Task: estimate the r2SCAN+rVV10 result for LaSn$_3$Se$_6$ (#11).
Answer: mean Bader basin volume (La) 21.4 Å³, mean Bader basin volume (Sn) 20.9 Å³ and mean Bader basin volume (Se) 30.9 Å³

Task: estimate the HSE06 + SOC result for p-type conduction in AuSeO$_3$ (#2).
Answer: highest power factor over relaxation time (300 K) 8.5 ×10¹⁰ W/(m K² s), highest power factor over relaxation time (600 K) 14 ×10¹⁰ W/(m K² s) and highest power factor over relaxation time (900 K) 15 ×10¹⁰ W/(m K² s)